Computed values

MgCa4S5 in #71 / HSE / calculated E_gap: 3.5 eV
NpCeLi2Se4 in #10 / HSE / calculated E_gap: 1.4 eV
PdFeAs in #129 / HSE12s / calculated E_gap: 0.0 eV
alpha-BeO / LDA / calculated E_gap: 7.9 eV [experimental value: band gap 10.59 eV (ground-state structure, not zinc-blende)]
PdCuK2F6 in #139 / HSE / calculated E_gap: 3.3 eV
TiAg2O3 in #15 / GW (G0W0@r2SCAN) / calculated E_gap: 2.6 eV
KNaO6 in #2 / HSE / calculated E_gap: 1.4 eV
PbH4 in #15 / rMS-RPBEl / calculated E_gap: 4.7 eV
Sr2IrSiSe6 in P-1 / r²SCAN / calculated E_gap: 0.9 eV
Ga4AlAs5 in R3m, on the lattice of Ga4AlP5 / DD-r2SCANH / calculated E_gap: 2.0 eV [experimental value: Al0.2Ga0.8As (alloy, F-43m): band gap 1.76 eV (film, low temperature, -400 mV bias, photocurrent onset)]
CsTlO2 in Fdd2 / r²SCAN / calculated E_gap: 1.3 eV
Y3Mg2Ca in #123, (110) surface plane, 10.6 Å film / GGA-PBEsol / calculated E_gap: 0.0 eV
C8H8Br2O in P21 / r2SCAN+rVV10 / calculated E_gap: 3.8 eV
MgV4Se8 in C2/m / HSE / calculated E_gap: 0.1 eV
BiPTe2I2 in Pm / GW (G0W0@r2SCAN) / calculated E_gap: 1.2 eV
δ-WN in P-6m2 / GGA-PBEsol / calculated E_gap: 0.0 eV
Sr5AsP7 in #8 / HSE / calculated E_gap: 1.7 eV
Zn2SSe in #8 / GW (G0W0@PBE) / calculated E_gap: 2.8 eV
Sc2CBi in R-3m / r²SCAN / calculated E_gap: 0.0 eV
SnO2 in #12 / HSE / calculated E_gap: 3.0 eV [experimental value: SnO2 (tetragonal): band gap 3.6 eV (bulk value)]
NpAgLi2O6 in #12 / HSE / calculated E_gap: 1.7 eV
C15H12N2O2 in #4 / HSE / calculated E_gap: 3.5 eV
CsErMnBr6 in P312 / HSE (remark: 4f levels left out) / calculated E_gap: 4.9 eV
SnLiCsBr6 in #149 / HSE / calculated E_gap: 3.1 eV
La3CrSe6 in Pnnm / HSE / calculated E_gap: 0.6 eV
Ge3Si2C in #156 / HSE / calculated E_gap: 0.0 eV
Pb2CaO5 in #2 / r2SCAN0 / calculated E_gap: 2.4 eV
Al2Sc6CN in #225, +1.2% uniaxial strain along [111] / WC / calculated E_gap: 0.0 eV
ZnSrTeO5 in #15 / HSE / calculated E_gap: 3.7 eV
InSrI2Br in #63 / r2SCAN+rVV10 / calculated E_gap: 3.1 eV
Ga2MgSiAs4 in #121 / GW (G0W0@r2SCAN) / calculated E_gap: 1.7 eV
GaSrGe in #194 / r²SCAN / calculated E_gap: 0.0 eV